Calculated properties

orpiment (As2S3) (#14)
functional: r²SCAN+rVV10
unit cell volume: 472.2 Å³
number of atoms in the cell: 20

CaIn2UTe4 (#10)
functional: r²SCAN+rVV10
unit cell volume: 269.7 Å³
number of atoms in the cell: 8
volume per atom: 33.71 Å³

Cs2Sn2Bi2I3Br9 (#1)
functional: GGA-PBEsol
unit cell volume: 800.1 Å³
number of atoms in the cell: 18

RbKCu6S4 (#8)
functional: GGA-PBEsol
unit cell volume (24 atoms): 422.6 Å³
volume per atom: 17.61 Å³

YCu4Al (#216)
functional: r²SCAN
unit cell volume (24 atoms): 352.1 Å³
volume per atom: 14.67 Å³

AgAl6 (#148)
functional: GGA-PBEsol
unit cell volume (hexagonal axes, 21 atoms): 342.7 Å³

BaEuTe4 (P4/nbm)
functional: GGA-PBE
unit cell volume: 433.0 Å³
number of formula units Z: 2

CoNiAgIr (#25)
functional: SevenNet-l3i5 (machine-learned potential)
unit cell volume (4 atoms): 54.99 Å³

WZ AlAs
functional: GGA-PBEsol
unit cell volume (4 atoms): 91.35 Å³
volume per atom: 22.84 Å³

Pd2MgCu3 (#123)
functional: r²SCAN
unit cell volume: 82.41 Å³
number of formula units Z: 1
volume per atom: 13.73 Å³

GaAlB2As4 (#46)
functional: PET-OMat-S (machine-learned potential)
unit cell volume: 597.6 Å³
number of formula units Z: 4

Y2HfN3 (C2/m)
functional: r²SCAN
unit cell volume (Z = 4): 321.8 Å³

SrIrCd2 (#8)
functional: BEEF-vdW
unit cell volume: 213.5 Å³
number of formula units Z: 2

LiLaSnP2 (#160)
functional: r²SCAN
unit cell volume (hexagonal axes): 389.4 Å³
number of atoms in the cell: 15

Ca3AgSn3 (#12)
functional: r²SCAN
unit cell volume (28 atoms): 783.7 Å³
volume per atom: 27.99 Å³

Sn5SSe3Te (I4mm)
functional: GGA-PBEsol
unit cell volume: 540.1 Å³
number of formula units Z: 2
volume per atom: 27.01 Å³

Rb2GeBr4 (Pnma)
functional: r²SCAN
unit cell volume: 1028 Å³
number of atoms in the cell: 28

ZrTa2Rh9 (#164)
functional: mBEEF
unit cell volume (12 atoms): 172.5 Å³
volume per atom: 14.38 Å³

Cu2TiAs2 (#164)
functional: GGA-PBEsol
unit cell volume (Z = 1): 77.82 Å³

Cd4SnSe2Te3 (#160)
functional: HISS
unit cell volume (hexagonal axes, Z = 3): 791.1 Å³
volume per atom: 26.37 Å³

Ba2ZrTiSe6 (#225)
functional: TM
unit cell volume (40 atoms): 1075 Å³

CoRh2Pt (#123)
functional: r²SCAN
unit cell volume: 54.68 Å³
number of formula units Z: 1

Zn2OS (#8)
functional: GGA-PBEsol
unit cell volume (16 atoms): 240.9 Å³

In2GaBSb4 (#160)
functional: GGA-PBE
unit cell volume (hexagonal axes): 724.9 Å³
number of formula units Z: 3
volume per atom: 30.21 Å³